Calculated properties

According to DFT-r2SCAN, a neutral lutetium-site vacancy in L12 LuAl₃ (No. 221) (in the lutetium-rich limit) has an E_f of 2.53 eV.

According to r²SCAN+rVV10, monoclinic C₁₄H₂₀Br₂O₂ (No. 14) has an absolute value of the nuclear quadrupole coupling constant of bromine of 571 MHz and a max. NQR freq. (Br) of 286 MHz.

According to DFT-HSE06, a random alloy of Bi4Ge0.2Sn0.8Te7 (P-3m1) has a calculated band gap Eg of 0.83 eV.

According to DFT-PBEsol, cubic Fe-Ni compound FeNi₇ (No. 225) has a smallest principal value of the phonon-limited resistivity tensor at 300 K of 2.03 μΩ·cm, an average phonon-limited current spin polarization of 87 %, a magnitude of the mean phonon-limited current spin polarization of 87 % and a highest spin polarisation of the phonon-limited conductivity along any direction of 87 %.

According to DFT-r2SCAN, BaPd2In2 (I4/mmm) has an ε″ (interband, 0.5 eV) of 42, an ε″ (interband, 0.75 eV) of 45, an ε″ (interband, 1 eV) of 32, an ε″ (interband, 1.25 eV) of 23, an ε″ (interband, 1.5 eV) of 20 and an ε″ (interband, 2 eV) of 7.4.

According to DFT-r2SCAN, tetragonal Ta-Ir-Al compound TaIr₄Al₅ (No. 123) has a free-carrier plasma energy without interband screening of 4.04 eV, a lowest of the three principal unscreened plasma energies of 3.87 eV, a lowest plasmon excitation energy of 23.11 eV, a plasmonic quality factor −ε1/ε2 at 633 nm of 0.08, an absorptance averaged over the solar spectrum in the opaque limit of 45 % and a visible light transmittance of a 10 nm film of 27 %.

According to DFT-r2SCAN, Nb5V5Ge6 (Amm2) has a dNN(V–V) of 2.48 Å, a dNN(V–Ge) of 2.52 Å and a dNN(Nb–Ge) of 2.60 Å.

According to DFT-r2SCAN, W2Co5Rh (Amm2) has an electron occupation of the 5d subshell per tungsten atom of 5.0, an occupied W 5d band centre relative to EF of -3.39 eV, an electron occupation of the 3d subshell per cobalt atom of 7.8, an occupied Co 3d band centre relative to EF of -2.27 eV, an electron occupation of the 4d subshell per rhodium atom of 8.2 and an occupied Rh 4d band centre relative to EF of -3.69 eV.

At the DFT-r2SCAN level, tetragonal chromium arsenide CrAs (No. 109) shows a volumetric mass density of 6.220 g/cm³, a ⟨dNN⟩ of 2.590 Å, a lattice parameter a of 3.373 Å, a lattice parameter c of 11.91 Å and an average distance from the Cr site to its 6 nearest neighbors of 2.591 Å. Measurements on CrAs (B31 (MnP type), Pnma) find a density of 6.81 g/cm³.

At the PBEsol+DMFT level, cubic molybdenum fluoride MoF₃ (No. 221) shows a largest local d moment surviving at long times in the paramagnet of 2.864 Bohr magnetons and a highest instantaneous on-site magnetic moment of the d electrons of 2.957 Bohr magnetons.

According to DFT-r2SCAN, orthorhombic Mn-Pt-Zn compound MnPt₂Zn₈ (No. 71) has a D(EF) with spin-orbit interaction of 0.27 per eV per atom and a cohesive energy with SOC of 2.61 eV per atom.

According to GFN1-xTB (tight binding), Ge7C (Amm2) has a mean density of states in a window of roughly ±0.2 eV centred on EF of 0.147 states/eV per atom.

According to r²SCAN+U, orthorhombic potassium tungsten fluoride K₃WF₈ (No. 36) has a magnetization of 0.064 T.

According to r²SCAN+U, rhombohedral manganese indium gallium oxide Mn₂InGaO₆ (No. 146) has a CBM effective mass of 1.40 mₑ.

According to DFT-r2SCAN, cubic Sc(BH₄)₃ (No. 226) has a CBM effective mass of 1.30 mₑ.

According to DFT-HSE06, Li2SiO3 (Cmc21) has a calculated band gap Eg of 7.17 eV.

At the DFT-r2SCAN level, orthorhombic Hf-Ir-Zn compound HfIrZn (No. 63) shows a total magnetic moment per atom of 0.00 μB/atom.

According to DFT-PBEsol, a neutral nitrogen-site vacancy (next to 3 Hf and 3 V) in rhombohedral hafnium zirconium vanadium nitride HfZr₂V₂N₅ (No. 166) (calculated in a cell of 40 atoms) (remark: doubtful) has a mean density of states in a window of roughly ±0.4 eV centred on EF of 0.483 states/eV per atom, a spin polarisation in the vicinity of the Fermi level of 6.16 %, a cell spin magnetic moment of 0.853 Bohr magnetons and a maximum atom-resolved spin moment of 0.998 Bohr magnetons.

At the DFT-HSE06 level, MgSb4Se7 (C2/m) shows a calculated minimum direct band gap of 0.73 eV.

According to DFT-r2SCAN, Ra2Si (Fm-3m) has a lattice parameter a of 8.220 Å.

At the DFT-r2SCAN level, WPd5Ag2 (I4/mmm) shows a W 5d partial density of states at the Fermi level per eV per W atom of 2.23, a Pd 4d partial density of states at the Fermi level per eV per Pd atom of 0.40 and an Ag 4d partial density of states at the Fermi level per eV per Ag atom of 0.11.

At the HSE06, as a correction to r²SCAN level, an orthorhombic hafnium zirconium nitride HfZr₂N₄(001) slab (No. 62) shows a surface ionization energy (HSE06) of 5.78 eV and a surface EA (HSE06) of 5.22 eV.

At the r²SCAN+rVV10 level, Tl3Ce3ScS8 (R-3m) shows an electron occupation of the 3d subshell per scandium atom of 1.5, an electron occupation of the 3p subshell per sulfur atom of 4.6 and an occupied S 3p band centre relative to EF of -2.67 eV.

According to r²SCAN+rVV10, monoclinic cesium potassium copper phosphide CsK₃Cu₂P₂ (No. 6) has a mean net atomic charge of Cs from Bader analysis of 0.65 e, a mean net atomic charge of K from Bader analysis of 0.75 e, a mean net atomic charge of Cu from Bader analysis of -0.09 e and a mean net atomic charge of P from Bader analysis of -1.36 e.